DFT results

Mg4Te3Se (R3m) by r2SCAN and r2SCAN+rVV10 -> highest linear electro-optical (Pockels) coefficient 1.15 pm/V, (n³r)_max 12.2 pm/V, maximum electro-optic figure of merit n³r/ε (ε along the field) 1.69 pm/V
monoclinic Sc2Se2S (C2/m), fluorine incorporated on the sulfur sublattice, Δμ at the growth limit of lowest defect ΔHf by r2SCAN with HSE06 band edges -> defect formation energy of the +1 charge state for EF at the valence band edge -0.42 eV, defect formation energy of the 0 charge state for EF at the valence band edge 1.09 eV
orthorhombic FrCuNpSe3 (Cmcm) by r2SCAN+rVV10 -> electron density-of-states effective mass 5.5 m₀, Nc at 300 K 3.2e+20 cm^-3, splitting between the lowest CB and the next like-spin CB 0.01 eV, effective mass (holes) 1.5 m₀, mdh* 3.6 m₀, valence-band effective DOS at 300 K 1.7e+20 cm^-3
monoclinic Tl5TaSe6 (C2/m) by r2SCAN+rVV10 -> lightness (L*) 67, a* 0.00, CIE b* 4, chroma in the CIE L*a*b* colour space 4
SrAlP (Pnma) by r2SCAN -> bulk modulus B 56 GPa
monoclinic Au3Zn7Cu (Cm) by r2SCAN -> volume per atom 15 Å³ per atom
hexagonal Ti5Si3 (10-10)/orthorhombic BaZnF4 (010) by r2SCAN+rVV10 with HSE06 band edges (remark: this method failed a lab check: a barrier's change between two metals on one substrate) -> barrier height ΦBn 0.33 eV, barrier height ΦBp 6.84 eV
rhombohedral AgBiP2Se6 (R-3) by r2SCAN, corrected for spin-orbit coupling -> heat of formation -0.2 eV per atom
triclinic Mn4Al11 (P-1), (010) facet, Al termination above Al by r2SCAN -> workfunction 4.4 eV
baddeleyite-type titanium dioxide, copper incorporated on the titanium sublattice, 1 in every 8 substituted by r2SCAN+D3(BJ) -> net spin magnetic moment per cell 1 μB, largest local magnetic moment (spin contribution) 0.496 μB
trigonal Ag2InGaO4 (P-3m1) by Boltzmann equation in r2SCAN -> max-to-min anisotropy ratio of the phonon thermal conductivity at 300 K from r²SCAN BTE calculations 1.56, lattice thermal conductivity along the least conductive direction at 300 K (BTE, r2SCAN) 11.34 W/m-K, r2SCAN average phonon linewidth-to-frequency ratio at 300 K 2.4 %, isotropic average of the lattice thermal conductivity tensor at 300 K (Boltzmann transport, r2SCAN meta-GGA) 13.45 W/m-K
rhombohedral SrCaPo2 (R-3m) by r2SCAN+rVV10 -> heat of formation -1.7 eV per atom
monoclinic C12H14Br2CuN2 (P2_1/c) by r2SCAN+rVV10 -> principal component of the electric field gradient at the nitrogen site -5.22 ×10²¹ V/m², N quadrupolar asymmetry parameter ηQ 0.15, size of the N NMR quadrupolar coupling CQ 2.58 MHz, maximum nitrogen nuclear quadrupole resonance (NQR) frequency 2.03 MHz, principal component of the electric field gradient at the copper site -6.46 ×10²¹ V/m², Cu quadrupolar asymmetry parameter ηQ 0.16
orthorhombic YCo3Si2 (Imma) by r2SCAN -> optical absorption per unit volume of a small spherical particle in water between 400 and 700 nm 17 μm²/μm³, optical absorption per unit volume of a small spherical particle in water between 700 and 1350 nm 5.2 μm²/μm³
Zr2CoRh (P4/mmm) by MACE-MPA-0 (machine-learned potential) -> bulk modulus B 141 GPa
tetragonal Hf2MoSn (P4/mmm) by r2SCAN -> stiffness matrix element C11 204 GPa, stiffness matrix element C12 129 GPa, stiffness matrix element C13 106 GPa, stiffness matrix element C33 213 GPa, stiffness matrix element C44 75.4 GPa, stiffness matrix element C66 65.7 GPa